First-principles data

Compound; Space group; System; Method; Remark; Result
trigonal AmNiAtO₆; P312, no. 149; -; r²SCAN+U; -; "plasma frequency 0.32 eV; rms band velocity at the Fermi level 1.44 ×10⁵ m/s; electrical resistivity times electron MFP 706 ×10⁻¹⁶ Ω m²; lowest free-carrier plasma energy 0.29 eV; ω_p,max 0.39 eV; resistivity scaling figure of merit ρλ for the best axis 519 ×10⁻¹⁶ Ω m²"
rhombohedral C₂₁H₂₁OP; R3, no. 146; -; r²SCAN+rVV10 shifted to the HSE06 gap; -; "refractive index at 589 nm (E ⊥ c) 1.80; refractive index along the c axis at 589 nm 1.82"
cubic MoTi₇N₈; Fm3̄m, no. 225; neutral molybdenum-site vacancy, molybdenum chemical potential at its upper limit; DFT-r2SCAN; Another defect let the crystal relax to a form that is 3 meV per atom lower, so the crystal may be unstable, though in a metal so small a gain may come from the sampling of k-points; formation enthalpy -0.22 eV
monoclinic MnCoNd₂O₆; P2₁/c, no. 14; 600 K; r²SCAN+U; -; "third- to second-order force ratio F_3/F_2 in percent at classical thermal displacements 21; 4ph percentage of the scattering rate of heat-carrying modes 7; Wigner coherence term as a percentage of total κ_L 19"
hexagonal AlMo₃Zr₂; P6₃/mmc, no. 194; -; DFT-r2SCAN; -; "shear modulus 62 GPa; Young modulus 165 GPa"
hexagonal SnLa₃N; P6₃/mmc, no. 194; -; r²SCAN+rVV10; -; "imaginary part of the interband dielectric function at 3 eV 9.6; imaginary part of the interband dielectric function at 5 eV 11"
Na2ScInS4; P2/m; -; DFT-r2SCAN; -; "V_zz at the Sc nucleus 0.64 ×10²¹ V/m²; asymmetry parameter η of the Sc EFG tensor 0.39; Sc NQCC (absolute value) 3.38 MHz; Sc NQR frequency ν_NQR (highest line) 0.713 MHz; V_zz at the In nucleus 2.55 ×10²¹ V/m²; asymmetry parameter η of the In EFG tensor 0.41"
tetragonal Ag₅Ca₄Sr; P4/mmm, no. 123; -; DFT-r2SCAN; -; compression modulus 38 GPa
orthorhombic Sn₂Cs₂Cl₅I; Amm2, no. 38; (001) biaxial strain, ε = +1%; DFT-r2SCAN; -; volume per atom 38.3 A^3/atom
(112̄0)-oriented rhombohedral SnPbSSe surface; R3m, no. 160; t_film = 6.3 Å; MS1; doubtful: the cells may differ in a second way, such as a distortion that only some of them made, so their differences needn't come from the stated change; CBM depth below vacuum 3.81 eV
monoclinic Al₂Na₂SSe₃; C2, no. 5; -; PET-OMAD-S (machine-learned potential); -; min. optical phonon freq. at Γ (imag. as negative) 59.16 cm-1
orthorhombic Cr₄Hf₂Si₅; Ibam, no. 72; -; DFT-r2SCAN; -; E_f -0.47 eV/atom